Simulation summary

crystal & symmetry & system & functional & remark & result \\
\hline
AgNiRhCl$_{6}$ & No. 162 & - & OFR2 & - & largest local magnetic moment (spin contribution) 1.481 μB \\
TlIn$_{3}$S$_{5}$ & No. 12 & conduction-band electrons & r2SCAN with spin–orbit coupling & - & Seebeck coefficient S at T = 600 K and doping concentration 1e+18 cm⁻³ -642 uV/K; Seebeck coefficient S at T = 600 K and doping concentration 1e+19 cm⁻³ -444 uV/K; Seebeck coefficient S at T = 600 K and doping concentration 1e+20 cm⁻³ -255 uV/K; Seebeck coefficient S at T = 600 K and doping concentration 1e+21 cm⁻³ -99 uV/K \\
Sr$_{3}$Pt$_{3}$Si & No. 12 & - & r²SCAN & - & plasma frequency ω$_{p}$ 2.46 eV; root-mean-square Fermi velocity 3.99 ×10⁵ m/s; ρλ 37.2 ×10⁻¹⁶ Ω m²; smallest principal plasma frequency 1.63 eV; largest intraband plasma frequency 3.25 eV; product of bulk resistivity and mean free path (ρ$_{0λ}$) along the optimal axis 26.1 ×10⁻¹⁶ Ω m² \\
IrVSe$_{4}$ & No. 8 & - & r2SCAN+rVV10 & - & iridium 5d occupation number per atom 7.6; normalized first moment of the occupied Ir 5d projected density of states about E$_{F}$ -3.56 eV; vanadium 3d occupation number per atom 3.8; normalized first moment of the occupied V 3d projected density of states about E$_{F}$ -2.60 eV; selenium 4p occupation number per atom 4.3; normalized first moment of the occupied Se 4p projected density of states about E$_{F}$ -3.57 eV \\
SrMg(CO3)2 & R-3 & - & r²SCAN & - & strontium phonon band centre 121 cm^-1; magnesium phonon band centre 320 cm^-1; carbon phonon band centre 1021 cm^-1; oxygen phonon band centre 512 cm^-1 \\
Rh (111) coating on LaOCl (001) & - & - & r2SCAN+rVV10 with HSE06 band edges & - & barrier height Φ$_{Bn}$ 2.10 eV \\
Hf$_{3}$Rh$_{3}$Ni$_{2}$B & No. 189 & neutral Rh-on-Ni antisite (RhNi), 27-atom cell, from the pure elements & PET-OMat-S (machine-learned potential) & - & E$_{form}$ -0.22 eV \\
Mg$_{4}$Pd$_{15}$Bi & No. 123 & - & r²SCAN & - & bulk elastic modulus 144 GPa \\
CeIrIn$_{5}$ & No. 123 & - & r²SCAN & - & plasma frequency ω$_{p}$ 3.41 eV; root-mean-square Fermi velocity 4.67 ×10⁵ m/s; ρλ 21.9 ×10⁻¹⁶ Ω m²; smallest principal plasma frequency 2.34 eV; largest intraband plasma frequency 3.84 eV; product of bulk resistivity and mean free path (ρ$_{0λ}$) along the optimal axis 17.9 ×10⁻¹⁶ Ω m² \\
Sr$_{7}$GeN$_{6}$ & No. 60 & missing Ge atom (VGe) & r2SCAN with HSE06 band edges & - & number of unpaired electrons (q = +4) 0.00; number of unpaired electrons (q = +3) 1; number of unpaired electrons (q = +1) 1; number of unpaired electrons (q = 0) 0.00; number of unpaired electrons (q = -1) 1; number of unpaired electrons (q = -4) 0.00 \\
CaAgZn$_{2}$Al & No. 44 & on the lattice of SrAgZn2Al & HISS & - & average DOS within approximately ±0.2 eV of the Fermi level 0.394 states/eV per atom \\
C$_{4}$H$_{6}$CaN$_{6}$O$_{8}$P$_{2}$ & No. 14 & - & r2SCAN+rVV10 & - & band gap pressure coefficient -14.5 meV/GPa; theoretical volume deformation potential of the band gap a$_{V}$ 0.27 eV; theoretical change in the smallest direct energy gap per unit volumetric strain -0.02 eV; K 18.9 GPa \\
LaAcS$_{4}$ & No. 8 & - & r2SCAN+rVV10 & - & ΔE(VB1–VB2) 0.64 eV \\
Mg$_{2}$CuIn$_{2}$ & No. 72 & - & r²SCAN & - & interband contribution to ε$_{2}$ at 3 eV 5.7; interband contribution to ε$_{2}$ at 5 eV 2.0 \\
LaSbSe & No. 129 & - & HSE & - & theoretical energy gap 0.00 eV \\
MnNpSn$_{2}$S$_{5}$ & No. 36 & - & r2SCAN+rVV10 & - & unsigned on-site spin magnetic moment (Mn, w/ SOC) 4.06 μB; unsigned on-site spin magnetic moment (Np, w/ SOC) 2.77 μB \\
La8Sb5As & I-4 & - & r2SCAN+rVV10 & - & G 30.0 GPa; tensile modulus 77.1 GPa; Poisson coefficient 0.29; density 6.75 g/cm3; K 60.1 GPa; universal anisotropic index 0.31 \\
La$_{3}$Pt$_{4}$Al$_{2}$ & No. 12 & - & r²SCAN & - & volume 22.3 A^3/atom \\
alpha-Ti & P63/mmc & - & r²SCAN & - & CIE L* 82; CIE a* 2; CIELAB yellow-blue coordinate b* 3; chroma C* 4 \\
KBa3Ge2Ta2O12 & Pn-3m & - & r²SCAN & - & net magnetization 0.00 μB/atom \\
Ba$_{2}$AgAl$_{4}$Si$_{3}$ & No. 115 & - & r²SCAN & - & plasma frequency ω$_{p}$ 3.68 eV; root-mean-square Fermi velocity 6.03 ×10⁵ m/s; ρλ 25.0 ×10⁻¹⁶ Ω m²; smallest principal plasma frequency 1.48 eV; largest intraband plasma frequency 4.38 eV; product of bulk resistivity and mean free path (ρ$_{0λ}$) along the optimal axis 18.1 ×10⁻¹⁶ Ω m² \\
HfNi$_{5}$ & No. 216 & - & r²SCAN & - & G 101 GPa; tensile modulus 260 GPa; Poisson coefficient 0.29; density 10.8 g/cm3; K 205 GPa; universal anisotropic index 0.06 \\
Bi3Zn2Ta3O14 & R-3m & - & r²SCAN & has imaginary modes & ε$_{∞}$ 5.93; n 2.43; n$_{max}$ − n$_{min}$ 0.091; reflectance in the transparent region below the gap 0.174; electronic polarizability 41.9 Å³ per formula unit; highest LO frequency of the IR-active modes 715 cm^-1 \\
SrPd$_{2}$P$_{2}$ & No. 139 & - & r²SCAN & - & root-mean-square displacement of Sr along one axis at 0 K 0.040 Å; root-mean-square displacement of Pd along one axis at 0 K 0.045 Å; root-mean-square displacement of P along one axis at 0 K 0.049 Å \\